Calculated properties

[DFT-r2SCAN] BaBi7Ti6O24 (barium bismuth titanium oxide) [P1]: 11 component of the elastic stiffness tensor in Voigt notation = 217 GPa, 12 component of the elastic stiffness tensor in Voigt notation = 30.8 GPa, 13 component of the elastic stiffness tensor in Voigt notation = 63.5 GPa, 22 component of the elastic stiffness tensor in Voigt notation = 180 GPa, 23 component of the elastic stiffness tensor in Voigt notation = 51.9 GPa, 33 component of the elastic stiffness tensor in Voigt notation = 110 GPa
[r2SCAN + spin-orbit coupling] ScInSe2 (scandium indium selenide) [R-3m] (remark: The undoped crystal's own electrons and holes change the coefficient by 10 μV/K or more up to 10¹⁹ per cm³ at 600 K and up to 10¹⁹ at 900 K, and the second set's often at heavier doping and lower temperature too. Those values hang on the gap, and on giving electrons and holes the same relaxation time. r2SCAN usually makes a gap too narrow. HSE06 gives these bands a gap of 0.44 eV): undoped Seebeck coefficient α at 300 K (scattering rate ∝ DOS) = 404 μV K⁻¹, undoped Seebeck coefficient α at 600 K (scattering rate ∝ DOS) = 211 μV K⁻¹, undoped Seebeck coefficient α at 900 K (scattering rate ∝ DOS) = 152 μV K⁻¹
[DFT-HSE06] amorphous Si3N4, I on N's site (remark: this method failed its lab check in oxides; a learned potential made the glass; the carrier often lies away from the defect): standard deviation of the (+2/+1) trap level above E_V among sites = 0.79 eV, standard deviation of the (+1/0) trap level above E_V among sites = 0.37 eV, standard deviation of the (0/-1) trap level above E_V among sites = 0.34 eV
[DFT-r2SCAN] Zr2AuAl2 [C2/m]: volume per atom = 19.2 Å3/atom
[r2SCAN+U] Ba2NpMoO6 (barium neptunium molybdenum oxide) [I4/m]: Mo 4d orbital occupancy per atom = 4.0, molybdenum 4d band centre (filled states only, valence band top at zero) = -3.03 eV, O 2p orbital occupancy per atom = 4.9, oxygen 2p band centre (filled states only, valence band top at zero) = -3.62 eV
[r2SCAN+rVV10] In(101)/LiYF4(112) (scheelite structure) stack (remark: this method failed a lab check: a work of adhesion's change between two substrates): work of separation W_sep = 0.30 J/m², work of adhesion (capped at twice the metal surface energy) = 0.30 J/m², wetting angle θ = 114 °
[DD-r2SCANH] CdMg4S4Se [I-4m2], -4.5% biaxial strain in the (110) plane, other dimensions held: calculated electronic band gap = 4.90 eV
[r2SCAN+U] ZnNi2ZrO5 (zinc nickel zirconium oxide) [Cm]: ρ = 5.91 g/cm³, energy relative to the most stable decomposition products = 97 meV atom⁻¹
[DFT-HSE06] Cs2CaEuSb2 (cesium calcium europium antimonide) [P-4m2]: calculated lowest direct bandgap = 2.01 eV, bandgap calculated with spin–orbit coupling (SOC) = 1.72 eV
[DFT-HSE06] Rb2EuMgSb2 (rubidium europium magnesium antimonide) [P-4m2]: calculated electronic band gap = 1.49 eV
[r2SCAN+rVV10] Pd2SnTe3 (palladium tin telluride) [P-3m1]: Pd 4d projected DOS at the Fermi level (states/eV per Pd atom) = 0.41, Sn 5s projected DOS at the Fermi level (states/eV per Sn atom) = 0.093, Sn 5p projected DOS at the Fermi level (states/eV per Sn atom) = 0.65, Te 5s projected DOS at the Fermi level (states/eV per Te atom) = 0.053, Te 5p projected DOS at the Fermi level (states/eV per Te atom) = 0.52
[r2SCAN+U] Sr2V(BO3)2 [R-3m]: ρ = 4.45 g/cm³
[DFT-r2SCAN] Rh5Ga2Si (rhodium gallium silicide) [Pbam]: bulk resistivity times mean free path along the axis where the product is largest = 32.1 ×10⁻¹⁶ Ω m²
[DFT-HSE06] Ag3InGa2Se6 [I-4]: calculated lowest direct bandgap = 1.26 eV
[r2SCAN with HSE06 band edges] Ge2ON2 [Cmc21], O on N's site, in equilibrium with the phases into which the crystal would decompose: defect formation enthalpy with the Fermi energy at midgap = 0.45 eV
[DFT-r2SCAN] intermetallic La3Rh4Ga4 [I-43m]: plasma energy = 3.12 eV, root mean square (RMS) electron velocity on the Fermi surface = 3.44 ×10⁵ m/s, ρ·λ = 18.8 ×10⁻¹⁶ Ω m²